- VRuO2F6 [P21, no. 4], transition: Néel: r2SCAN+U fit to orders Curie–Weiss temperature Θ_CW from exchange parameters fitted to magnetic orderings -875 K, spin-wave bandwidth (total-energy mapping method) 200 meV, magnon speed from a fit to the energies of magnetic configurations 72.8 km/s
- NaMnCl4 [R-3], transition: Curie: r2SCAN+U fit to orders Curie–Weiss temperature Θ_CW from exchange parameters fitted to magnetic orderings 121 K, spin-wave bandwidth (total-energy mapping method) 29 meV, spin wave stiffness coefficient from exchange constants fitted to spin configurations 66 meV Å²
- V2SIBr [P2/m, no. 10], transition: Néel: r2SCAN+rVV10 fit to orders Curie–Weiss temperature Θ_CW from exchange parameters fitted to magnetic orderings -1225 K, spin-wave bandwidth (total-energy mapping method) 205 meV, magnon speed from a fit to the energies of magnetic configurations 59.3 km/s
- chromium monoxide [C2/m, no. 12], transition: Néel: r2SCAN+U fit to orders Curie–Weiss temperature Θ_CW from exchange parameters fitted to magnetic orderings -1166 K, spin-wave bandwidth (total-energy mapping method) 105 meV, magnon speed from a fit to the energies of magnetic configurations 38.7 km/s